Calculated properties

r2SCAN meta-GGA run on PdFeSb2Te2 [P21] finished: average volume per atom = 23.0 Å³ per atom
r2SCAN meta-GGA run on AgCd2PaO6 [C2/m] finished: average volume per atom = 14.7 Å³ per atom
r2SCAN meta-GGA run on LiGeBS4 [I-4] finished: average volume per atom = 19.1 Å³ per atom
r2SCAN meta-GGA run on SiGe [Fmmm], at a pressure of 2 GPa finished: average volume per atom = 22.0 Å³ per atom